{"compound": "wurtzite GaN", "space_group": "P6_3mc, hexagonal", "system": "As_N–F_i", "method": "hybrid DFT (HSE06)", "remark": "the host may rearrange around As_N–F_i(+1); As_N–F_i can rearrange into a lower defect", "metastable charge-state transition level (+1/+2) referenced to the VBM [eV]": 0.49, "metastable charge-state transition level (+1/+2) under the CBM [eV]": 2.71, "metastable charge-state transition level (0/+1) referenced to the VBM [eV]": 1.63, "metastable donor ionization energy (0/+1) [eV]": 1.57}